DFT results

Compound & Space group & Theory & Bulk elastic modulus [GPa] \\
\hline
CrIr2Te4 & C2/m & PET-OMat-S (machine-learned potential) & 58 \\
N5Y4Zr & I4/m & r²SCAN & 187 \\
As2Na2Th & P-3m1 & r2SCAN+rVV10 & 49 \\
BaPbHf2O6 & Fm-3m & SevenNet-l3i5 (machine-learned potential) & 160 \\
AuBa2NiSb2 & P-6m2 & HSE12 & 53 \\
Y3Rh4Ge4 & Immm & r²SCAN & 142 \\
F3FeK2O4S & Pbcn & r2SCAN+U & 33 \\
half-Heusler MnNiSb & F-43m & r²SCAN & 111 \\